Pd₃Ag₃Au₂ (Pmmm) was studied in r2SCAN, where its imaginary dielectric function ε_2 (interband only) at 0.5 eV equals 32, its imaginary dielectric function ε_2 (interband only) at 0.75 eV equals 21, its imaginary dielectric function ε_2 (interband only) at 1 eV equals 20, its imaginary dielectric function ε_2 (interband only) at 1.25 eV equals 18, its imaginary dielectric function ε_2 (interband only) at 1.5 eV equals 16 and its imaginary dielectric function ε_2 (interband only) at 2 eV equals 14.
Sr2MnWO6 (P21/c) (at 300 K) was studied in r2SCAN+U, where its third-order force as a percentage of the second-order force for classical thermal displacements equals 16, its percent 4-phonon contribution to τ⁻¹ of heat-carrying phonons equals 11 and its percent of lattice heat conduction due to interband phonon tunneling equals 16.
Mg₂SnF₆ (P3̄1m) was studied in r2SCAN, where its F_vib including zero-point energy at 50 K equals 49 meV atom⁻¹, its F_vib including zero-point energy at 100 K equals 46 meV atom⁻¹, its F_vib including zero-point energy at 200 K equals 33 meV atom⁻¹, its F_vib including zero-point energy at 298 K equals 11 meV atom⁻¹, its F_vib including zero-point energy at 600 K equals -96 meV atom⁻¹ and its F_vib including zero-point energy at 1000 K equals -295 meV atom⁻¹.
Sr₂Pd₂Pt (Immm) was studied in r2SCAN, where its Re(ε) at 633 nm equals 1.5 and its ε″(633 nm) equals 11.
CoNbTe₂ (P2₁/c) was studied in r2SCAN+rVV10, where its imaginary dielectric function ε_2 (interband only) at 0.5 eV equals 28, its imaginary dielectric function ε_2 (interband only) at 0.75 eV equals 22, its imaginary dielectric function ε_2 (interband only) at 1 eV equals 16, its imaginary dielectric function ε_2 (interband only) at 1.25 eV equals 15, its imaginary dielectric function ε_2 (interband only) at 1.5 eV equals 16 and its imaginary dielectric function ε_2 (interband only) at 2 eV equals 14.
Within SG4, MgSnZn₂O₄ (Cm) is found to have a relative permittivity ε_r (electronic contribution, averaged over directions) of 5.660 and an orientationally averaged refractive index in the long-wavelength limit of 2.379.
Within r2SCAN+rVV10, Ni2Ir4GaAl (P4/mmm) (remark: doubtful) is found to have a lowest ω_opt(Γ) (< 0 if imaginary) of 78.11 cm⁻¹.
VRh₆Ir₂ (C2/m) was studied in r2SCAN, where its density of electronic states at ε_F equals 0.94 per eV per atom.
Within PBE0, Ge replacing Al complexed with Ge replacing Al in corundum (Al₂O₃) is found to have a (2+/0) transition level above the valence band of 5.44 eV and a (0/2-) transition level above the valence band of 6.44 eV.
Within r2SCAN+rVV10, Pa-3 RuS2(100) on P-3m1 La2O2S(01-11) is found to have an interfacial work of separation of 0.77 J/m^2, a minimum interfacial distance of 2.32 Å and an interfacial dipole of 0.99 eV.
Within HSE06 with spin–orbit coupling, n-type conduction in Ba₅Cd₂Sb₄O₂ (C2/m) is found to have a 600 K Seebeck coefficient when doped to 1e+18 carriers per cubic centimeter of -254 uV/K, a 600 K Seebeck coefficient when doped to 1e+19 carriers per cubic centimeter of -323 uV/K and a 600 K Seebeck coefficient when doped to 1e+20 carriers per cubic centimeter of -143 uV/K.
Within r2SCAN, ScCuZn (Amm2) (remark: metallic, and in good metals electrons carry most of the heat) is found to have a K/G of 1.89, a longitudinal sound velocity v_L of 5.36 km s⁻¹, a v_t of 2.98 km s⁻¹, a Debye velocity of 3.32 km s⁻¹, a Debye characteristic temperature of 396 K and a lower limit of lattice thermal conductivity of 1.0 W/m-K.
Within HSE12s, Fe₁₃Ge₃ (Pm3̄m) (under uniaxial strain of +1.5% in the [111] direction) is found to have a magnetic moment per atom of 2.35 μ_B/atom.
Within HSE06, Ti2FeIr2PdZn2 (P-4m2) is found to have an average DOS within approximately ±0.4 eV of the Fermi level of 0.172 states/eV per atom.
Sr5MgO6 (C2/m) (+3% biaxial strain in the (100) plane, other dimensions held) was studied in PBEsol, where its lowest ω_opt(Γ) (< 0 if imaginary) equals -133.0 cm⁻¹, its relative permittivity ε_r (electronic contribution, averaged over directions) equals 3.888 and its orientationally averaged refractive index in the long-wavelength limit equals 1.972.
CsTlO (C2/m) was studied in r2SCAN with spin–orbit coupling, where its VB spin splitting equals 0.00 meV, its VB spin-splitting coefficient α equals 0.00 eV Å, its conduction-electron spin splitting equals 0.00 meV and its linear spin-splitting coefficient of the conduction band equals 0.00 eV Å.
Within r2SCAN, CdBe₃S₄ (R3m) is found to have an aa component of the lattice thermal conductivity tensor at room temperature (BTE with r2SCAN force constants) of 20.37 W/m-K, a lattice contribution to the thermal conductivity along b at room temperature (Boltzmann transport, r2SCAN meta-GGA) of 20.37 W/m-K, a lattice contribution to the c-axis thermal conductivity at room temperature from Boltzmann transport theory at the r2SCAN level of 8.56 W/m-K, a Λ_50 at room temperature (phonon BTE, r2SCAN) of 29.8 nm, a κ_L (avg., isotopically pure, 300 K, r2SCAN-BTE) of 17.01 W/m-K and a r2SCAN BTE 4ph share of heat-carrying phonon scattering at room temperature of 8.0 %.
KSmP₂S₆ (P2₁) was studied in r2SCAN (remark: signs depend on the cell's orientation), where its piezoelectric charge constant (d14) equals -3.4 pC/N, its piezoelectric charge constant (d16) equals 4.9 pC/N, its piezoelectric charge constant (d21) equals 3.2 pC/N, its piezoelectric charge constant (d22) equals -1.2 pC/N, its piezoelectric charge constant (d23) equals 2.8 pC/N and its piezoelectric charge constant (d25) equals -9.4 pC/N.
Within r2SCAN, CaSc₄In₅ (P4/mmm) is found to have a Re(ε) at 633 nm of -2.2 and an ε″(633 nm) of 21.
Ag₃₂Zr₈TeSe₃₁ (Cm) was studied in HSEsol, where its magnetic moment per atom equals 0.00 μ_B/atom.
ordered Si₀.₅Ge₀.₅O₂ (Cm) was studied in r2SCAN, where its calculated electronic band gap equals 5.41 eV.
Within r2SCAN, the (211) surface of Na2MgIn7 (P-4m2) is found to have a surface formation energy of 0.55 J/m^2.
A neutral vacancy on the Zr sublattice in Zr₂Se (Pnnm) (at (0.3, 0.7, 0), Wyckoff 4g, in the Zr-rich regime) was studied in r2SCAN, where its defect formation energy equals 1.40 eV.
RhAuGe₂ (R3̄m) was studied in r2SCAN, where its bare Drude plasma energy equals 3.10 eV, its unscreened plasma energy (minimum over polarisation directions) equals 2.90 eV, its solar energy absorption of an opaque layer equals 49 %, its light transmittance τ_v of a 10 nm layer equals 25 % and its hyperbolic bandwidth equals 0.00 eV.